Task: estimate the r2SCAN meta-GGA result for La4Co2Zn3 intermetallic in P2/m, No. 10.
Answer: conventional cell volume (Z = 1) 208.3 Å³ and volume per atom 23.15 Å³